First-principles data

According to r2SCAN, Ba$_6$SrIr (space group C2/c) has a single-crystal elastic constant C44 of 5.7 GPa, a single-crystal elastic constant C55 of 5.9 GPa, a single-crystal elastic constant C66 of 4.4 GPa, a single-crystal elastic constant C15 of -2.9 GPa, a single-crystal elastic constant C25 of 1.3 GPa and a single-crystal elastic constant C35 of 1.9 GPa.
At the r2SCAN level, SrEr$_2$O$_4$ (space group Pnma) (at 600 K) shows a lattice contribution to the thermal conductivity parallel to a of 2.0 W/mK, a lattice thermal conductivity along the b axis of 4.4 W/mK and a lattice thermal conductivity along the c axis of 1.9 W/mK.
At the r2SCAN+U level, Mg$_3$Co$_2$O$_7$ (space group Cmc2$_1$) shows a valence-band effective DOS at 300 K of 3.8e+20 cm^-3, a valence-band separation E$_{v1}$ − E$_{v2}$ within the VBM spin channel of 0.00 eV and a magnitude of the VBM offset between spin channels of 0.10 eV.
According to DD-r2SCANH, a Na-for-Rb substitution (next to 4 Au and 2 Br) in Rb$_3$AuBr$_2$ (space group I4/mmm) (1 in 15) has a calculated largest gap near E$_F$ of 4.675 eV and a calculated energy gap between occupied and unoccupied states of 4.675 eV.
At the r2SCAN+rVV10 level, the (010) Sr$_5$Al$_2$As$_6$ surface (space group Pbam) (terminated by half a layer of Sr, with Sr and As beneath, from the bulk band edges) shows a surface electron affinity (EA) of 2.02 eV.
According to r2SCAN, TlHgAs$_3$S$_6$ (space group P2$_1$/c) has an E above hull of 0.0 meV atom⁻¹, a crystal binding energy relative to isolated atoms of 2.87 eV atom⁻¹, a density of 4.71 g/cm³ and an energy of formation including the spin-orbit interaction of -0.229 eV atom⁻¹. Experiment gives it a density of 5.036 g/cm³ (simonite, single crystal, calculated from cell, X-ray cell).
According to r2SCAN, MgHf6N8 (space group Fm-3m) has a formation energy from the elements of -1.81 eV atom⁻¹.
At the SOGGA level, Zr$_3$TaMn$_8$ (space group R3m) (spins ferromagnetic) shows a magnetic moment per atom of 0.47 μ_B/atom.
At the r2SCAN level, CsCdRhF6 (space group Imma) shows an electron DOS effective mass of 4.1 m_e, an effective density of states in the conduction band at 300 K of 2.1e+20 cm^-3, an energy separation between the two lowest conduction bands of 1.00 eV, an effective mass (holes) of 4.9 m_e, a hole density-of-states effective mass of 9.5 m_e and a valence-band effective DOS at 300 K of 7.3e+20 cm^-3.
At the PBEsol level, Hf$_3$Si (space group Pm$\bar{3}$m) shows a λ$_{ep}$ of 0.782 and an electron mean free path at 300 K of 3.102 nm.
At the r2SCAN level, Ti$_3$NiIr$_2$In$_2$Al (space group Amm2) shows a formation energy from the elements of -0.67 eV atom⁻¹.
According to r2SCAN, NiCoLa2C (space group P4/mmm) (remark: metallic, and in good metals electrons carry most of the heat) has a B/G ratio of 2.46, a speed of longitudinal sound waves of 4.51 km/s, a speed of sound (transverse waves) of 2.31 km/s, an average sound velocity of 2.59 km/s, a θ$_{Debye}$ of 284 K and a minimal lattice thermal conductivity (k$_{min}$) of 0.69 W/mK.
At the rSCAN level, Au$_3$Cu$_4$Si (space group P4/mmm) (at 9 GPa) shows a D(E) averaged from about 0.2 eV below to about 0.2 eV above E$_F$ of 0.273 states/eV per atom.
At the HSE06 level, Ti$_3$O$_4$ (space group I4/mmm) shows a D(E) averaged from about 0.2 eV below to about 0.2 eV above E$_F$ of 0.219 states/eV per atom.
At the the study of adsorption in HSE06+D4 (starting from r2SCAN's structures) level, the (010) CuNiVO$_4$ surface (space group Cmcm) shows an energy of adsorption of CO from the D4-corrected HSE06 hybrid functional of -0.75 eV, an energy of adsorption of H$_2$O from the D4-corrected HSE06 hybrid functional of -0.96 eV and a ΔE$_{ad}$(CO) − ΔE$_{ad}$(H$_2$O) from D4-corrected HSE06 of 0.21 eV.
According to r2SCAN+rVV10 with HSE06 band edges, a N-for-Te substitution in ZnBeTe$_2$ (space group Pmn2$_1$) (site 2a at 0 0.43 0.86, in the growth that favours it most) has a ΔE$_f$(q = 0) with the Fermi energy at the VBM of 3.36 eV and a ΔE$_f$(q = -1) with the Fermi energy at the VBM of 3.42 eV.
According to r2SCAN, CsHgAlF6 (space group Imma) has an electron effective mass m$_e$* along the a direction of 0.61 m_e, a c-axis electron effective mass of 0.93 m_e and an effective electron mass in the b direction of 0.98 m_e.
At the r2SCAN level, Pd$_7$P$_3$ (space group R$\bar{3}$) shows an unscreened Drude plasma frequency ħω_p of 2.94 eV, a minimum Drude plasma frequency over polarization directions of 2.88 eV, an energy of the lowest-lying plasmon of 18.44 eV, a plasmonic figure of merit −ε′/ε″ at 633 nm of 0.20, a solar absorptance α$_s$ (opaque) of 43 % and a visible transmittance T$_{vis}$ at a film thickness of 10 nm of 32 %.
At the r2SCAN level, La$_4$AgAl$_3$ (space group P4/mmm) shows a wavelength of the dip in reflectivity of 550 nm and a dip reflectance of 58 %.
At the r2SCAN level, Ca6AuIn2 (space group P42/mnm) shows a shear modulus of 21.0 GPa, a Young modulus of 51.5 GPa, a Poisson's ratio (μ) of 0.23, a density of 3.95 g/cm³, a bulk modulus of elasticity of 31.4 GPa and a universal anisotropic index of 0.17.
At the r2SCAN+rVV10 with HSE06 band edges level, interstitial H in Cu3Ga3Te4Se2 (space group C2) shows a transition level (−/+) above E$_v$ of 0.65 eV and a transition level (−/+) below E$_c$ of 0.66 eV.
According to SevenNet-l3i5 (machine-learned potential), WAlS4 (space group Cmmm) has a formation energy from the elements of -0.52 eV atom⁻¹.
According to r2SCAN, Sc$_3$Pt$_4$Sn$_4$ (space group Immm) has a D(E$_F$) with spin-orbit interaction of 0.41 per eV per atom.
According to r2SCAN, the (10-1) surface of RuNiLa2O6 (space group P2_1/c) (top layer 2 O, then O, from the bulk band edges) has a surface electron affinity (EA) of 4.00 eV.